Co<sub>2</sub>AlSi (P2<sub>1</sub>) by N12 (remark: another spin order may be lower) => magnetic moment 0.82 μB per formula unit
Pr<sub>2</sub>CuSn<sub>4</sub> (Pnma) by DFT-PBEsol (remark: 4f moments left out) => magnetic moment 0.00 μB per formula unit
NbRuAu (Pmma) by DFT (r2SCAN) => magnetic moment 0.00 μB per formula unit
TaCo<sub>3</sub> (Fmmm) by optB88-vdW (remark: another spin order may be lower) => magnetic moment 2.06 μB per formula unit